| Crystal | Symmetry | System | Functional | Remark | Result |
|---|---|---|---|---|---|
| RbKPdCl4 | Pmmm | - | r2SCAN+rVV10 | - | energy above hull 1 meV/atom; cohesive energy 3.30 eV/atom; density 2.98 g/cm³ |
| BiZn2RhO5 | Cmcm | - | r2SCAN+rVV10 | - | volume 11 Å³ per atom |
| N1 Sb3 Ti5 | P63/mcm, No. 193 | - | r²SCAN | - | net spin moment (with spin-orbit coupling) 0.55 μB per formula unit |
| Br9 Ca1 Cs3 Sr2 | P-3m1, No. 164 | - | r2SCAN+rVV10 | - | quadrupole coupling size (Ca) 0.069 MHz; highest NQR line (Ca) 0.015 MHz |
| stannite Cu2HgSnSe4 | I-42m, No. 121 | Na in an interstitial position (Na_i) | a hydrogen-like model (on r2SCAN's band mass) | a hydrogen-like estimate | defect's donor level, below the conduction-band bottom 0.01 eV; defect's deepest level, from the nearer band edge 0.01 eV |
| ScPo | P63/mmc | - | r²SCAN | - | spin polarisation of the current, negative for the minority spin 0.00 %; lowest plasma frequency of any direction 2.00 eV; highest plasma frequency of any direction 3.85 eV; resistivity times mean free path 24.1 10⁻¹⁶ Ω m²; resistivity times mean free path, along the best axis 13.5 10⁻¹⁶ Ω m²; resistivity times mean free path, along the worst axis 40.0 10⁻¹⁶ Ω m² |
| YFeAsO6 | P1 | - | r2SCAN+U+rVV10 | - | largest atomic moment 3.85 μB; magnetisation 0.00 T; lead of parallel spins over the best other order -251 meV per magnetic atom |
| GdCu4Au | F-43m | - | r²SCAN | - | mean Bader basin volume (Gd) 15.5 Å³; mean Bader basin volume (Cu) 13.0 Å³; mean Bader basin volume (Au) 21.6 Å³ |
| Nb2 Te6 Ti1 | C2/m, No. 12 | - | r2SCAN+rVV10 | - | magnetisation 0.058 T; spin polarisation at Fermi level 4 % |
| Al2 Ir1 | Cmcm, No. 63 | - | r²SCAN | - | interband ε2 (0.5 eV) 20; interband ε2 (0.75 eV) 18; interband ε2 (1 eV) 11; interband ε2 (1.25 eV) 12; interband ε2 (1.5 eV) 9.4; interband ε2 (2 eV) 7.1 |
| 1L-GeS/1L-MoO3 | - | - | HSE06 with r2SCAN's spin-orbit shift | unreliable, as it has next to no gap | calculated lower sheet's gap 3.037 eV; calculated upper sheet's gap 2.380 eV |
| WMo3Se4S4 | P3m1 | - | HSE | - | calculated band gap 0.9 eV |
| P6/mmm SrAg5 (11-21)/Fd-3m NdMg2 (111) stack | - | - | r2SCAN+rVV10 | - | work of separation 1.85 J/m²; shortest distance across 2.64 Å; contact potential 0.296 eV |
| P42/nmc ZrO2 (001)/Ia-3 Sc2O3 (100) stack | - | - | r2SCAN+rVV10 | - | work of separation 1.89 J/m²; shortest distance across 2.12 Å; interface dipole 0.49 eV |
| tin(II) sulfide | P212121, No. 19 | - | r2SCAN+rVV10 | - | isochoric specific heat at 298 K 0.313 J/(g K) |
| ordered Ca0.5Sr0.5O2 | C2/m, No. 12 | at 12 GPa | HSE | - | calculated band gap 4.6 eV |
| Ga1 Hf1 Ni14 | P4/mmm, No. 123 | - | r²SCAN | - | net spin moment (with spin-orbit coupling) 7.04 μB per formula unit |
| Si:H glass (50 at.% H, 2.073 g/cm3) | - | - | r2SCAN+rVV10 | a learned potential made the glass | electronic dielectric constant 9.64; static dielectric constant 12.0 |
| monoclinic hafnium dioxide | - | Nb–S defect pair (Nb_Hf–S_O) | HSE | Nb_Hf–S_O(+7) may not be converged; a level of Nb_Hf–S_O may be missing | net spin moment (charge +7) 0 μB |
| β-silicon nitride | - | Ti_i migration, charge state +2, unpaired electrons: 2 | HSE | this method missed its lab check | migration barrier (along [0 0 1]) 0.70 eV |
| C14H26CoO6 | P-1, No. 2 | - | r2SCAN+rVV10 | - | energy above hull 120 meV/atom; cohesive energy 4.44 eV/atom; density 1.52 g/cm³ |
| Au1 Co1 Te4 | C2/m, No. 12 | - | r2SCAN+rVV10 | - | states at the Fermi level 0.35 per eV per atom |
| In3Sb2 | P-3m1 | (10-10) surface, 12.7 Å film | HSE | doubtful: it includes the strain energy of another functional's geometry | surface energy 0.4 J/m² |
| H1 O2 Sr1 V1 | P4/mmm, No. 123 | - | HSE | - | electronic permittivity 4.99; refractive index 2.23; birefringence 0.018; reflectance below the gap 0.145; electronic polarisability 7.70 Å³ per formula unit |